First-principles data

rhombohedral BaHfB2O6 (R-3, No. 148)
functional: DFT-HSE06
volume of the conventional unit cell (hexagonal axes, Z = 3): 393.6 Å³

orthorhombic Ga4Sr (Fmmm, No. 69)
functional: DFT-HSE06
volume of the conventional unit cell: 426.4 Å³
number of formula units Z: 4

cubic PbHf (Pm-3m, No. 221)
functional: PET-OMat-S (machine-learned potential)
volume of the conventional unit cell: 47.94 Å³
number of formula units Z: 1

LuScAs2O8 (I-4m2)
functional: DFT-r2SCAN
volume of the conventional unit cell (Z = 2): 289.7 Å³
volume per atom: 12.07 Å³

Hf7B4C4 (Immm)
functional: DFT-r2SCAN
volume of the conventional unit cell: 365.4 Å³
number of atoms in the cell: 30

rhombohedral EuCe2BaO6 (R3, No. 146)
functional: DFT-r2SCAN
volume of the conventional unit cell (hexagonal axes): 513.0 Å³
number of atoms in the cell: 30

tetragonal ordered Ba0.5Sr0.5SnP (P4mm, No. 99)
functional: DFT-r2SCAN
volume of the conventional unit cell: 184.5 Å³
number of atoms in the cell: 6

orthorhombic BaBF5 (Pmn21, No. 31)
functional: DFT-r2SCAN
volume of the conventional unit cell (14 atoms): 190.0 Å³

orthorhombic Ga5Ru6Mo (Cmmm, No. 65)
functional: DFT-r2SCAN
volume of the conventional unit cell: 328.3 Å³
number of formula units Z: 2

tetragonal CuAuPtFe (I-4m2, No. 119)
functional: MS2
volume of the conventional unit cell: 112.2 Å³
number of formula units Z: 2

Mo3Ti2S5Se5 (Cm)
functional: rVV10
volume of the conventional unit cell (Z = 2): 621.8 Å³
volume per atom: 20.73 Å³

monoclinic WLuBa2O6 (C2/m, No. 12)
functional: DFT-HSE06
volume of the conventional unit cell: 287.6 Å³
number of formula units Z: 2

Sc4GeCSb (Cmcm)
functional: DFT-r2SCAN
volume of the conventional unit cell (28 atoms): 559.2 Å³
volume per atom: 19.97 Å³

Ca2LaCu6 (P6/mmm)
functional: DFT-r2SCAN
volume of the conventional unit cell: 179.4 Å³
number of atoms in the cell: 9
volume per atom: 19.93 Å³

TaNb2Si2 (P4/mbm)
functional: DFT-PBEsol
volume of the conventional unit cell (Z = 2): 155.3 Å³
volume per atom: 15.53 Å³

tetragonal GeSi4 (I-4m2, No. 119)
functional: BLYP
volume of the conventional unit cell: 439.2 Å³
number of formula units Z: 4
volume per atom: 21.96 Å³

Y4CS3 (I4/mmm)
functional: DFT-PBEsol
volume of the conventional unit cell (16 atoms): 311.2 Å³

stannite Cu2HgGeS4 (I-42m)
functional: DFT-r2SCAN
volume of the conventional unit cell: 318.3 Å³
number of formula units Z: 2

triclinic HfBi4PbSr10O24 (P-1, No. 2)
functional: DFT-r2SCAN
volume of the conventional unit cell: 1206 Å³
number of atoms in the cell: 80

trigonal CrTlS2O8 (P321, No. 150)
functional: PBE+U
volume of the conventional unit cell: 190.9 Å³
number of formula units Z: 1

orthorhombic InBa3As3 (Cmce, No. 64)
functional: r²SCAN+rVV10
volume of the conventional unit cell: 1916 Å³
number of atoms in the cell: 56

rhombohedral Pt5CoFe (R3m, No. 160)
functional: PET-OMat-S (machine-learned potential)
volume of the conventional unit cell (hexagonal axes, Z = 3): 307.3 Å³
volume per atom: 14.63 Å³

triclinic C6H9BrN2O6P2 (P-1, No. 2)
functional: r²SCAN+rVV10
volume of the conventional unit cell: 556.9 Å³
number of formula units Z: 2

tetragonal PbZr2Sr3O9 (P4/mmm, No. 123)
functional: DFT-r2SCAN
volume of the conventional unit cell: 218.5 Å³
number of formula units Z: 1